First-principles data

Q: What does r²SCAN give for tetragonal Mg5In2Al (No. 139)?
A: The unscreened plasma energy of the conduction electrons is 7.74 eV, the unscreened plasma energy (minimum over polarisation directions) is 7.27 eV, the lowest plasmon energy ħω_pl is 11.77 eV, the LSPR quality factor −ε′/ε″ (λ = 633 nm) is 1.8, the percentage of solar radiation absorbed by an opaque slab is 15 % and the visible transmittance T_vis at a film thickness of 10 nm is 15 %.

Task: estimate the r²SCAN result for monoclinic Sr3Ni2In3 (No. 12).
Answer: unscreened plasma energy of the conduction electrons 3.87 eV, unscreened plasma energy (minimum over polarisation directions) 2.89 eV, lowest plasmon energy ħω_pl 10.59 eV, LSPR quality factor −ε′/ε″ (λ = 633 nm) 0.37, percentage of solar radiation absorbed by an opaque slab 38 % and visible transmittance T_vis at a film thickness of 10 nm 37 %